TaP4 (space group C2/c) by r2SCAN -> interband part of Im ε(ω) at a photon energy of 0.5 eV 31, interband part of Im ε(ω) at a photon energy of 0.75 eV 21, interband part of Im ε(ω) at a photon energy of 1 eV 10, interband part of Im ε(ω) at a photon energy of 1.25 eV 9.9, interband part of Im ε(ω) at a photon energy of 1.5 eV 13, interband part of Im ε(ω) at a photon energy of 2 eV 13
TiCrAl6 (space group P4/mmm) by r2SCAN -> electric field gradient (EFG) V_zz at titanium nuclei -0.69 ×10²¹ V/m², asymmetry parameter η of the Ti EFG tensor 0.00, absolute value of the nuclear quadrupole coupling constant of titanium 4.15 MHz, maximum titanium nuclear quadrupole resonance (NQR) frequency 0.889 MHz, electric field gradient (EFG) V_zz at chromium nuclei 0.49 ×10²¹ V/m², asymmetry parameter η of the Cr EFG tensor 0.00
Ta5Mo (space group Cmmm) by PBEsol -> min. optical phonon freq. at Γ (imag. as negative) 93.83 cm⁻¹, λ 0.759, conduction-electron mean free path at 300 K 4.319 nm
Zn on CdTe(110) by r2SCAN -> interface energy per unit area 0.41 J/m2